Computed values

Crystal  Space group  Theory  Result
scheelite F₄LiLu  -  r2SCAN+U  unit-cell volume (Z = 4) 274.3 Å³
AuAlCl4  C2/m  PET-OMAD-S+D3(BJ) (machine-learned potential)  unit-cell volume (Z = 2) 255.0 Å³